crystal  space group  functional  result
Cu3AsSeS3  Amm2  MACE-MPA-0 (machine-learned potential)  conventional cell volume 621.6 Å³; number of formula units Z 4
tetragonal BiOI  P4/nmm  optB88-vdW  conventional cell volume 151.3 Å³; number of atoms in the cell 6